Calculated properties

| compound | symmetry | functional | density [g cm⁻³] | energy relative to the most stable decomposition products [meV/atom] | atomization energy per atom [eV atom⁻¹] | density of states at the Fermi level [per eV per atom] |
|---|---|---|---|---|---|---|
| TiW2Os | F-43m | DFT-r2SCAN | 16.47 | 147 | 7.44 | 0.27 |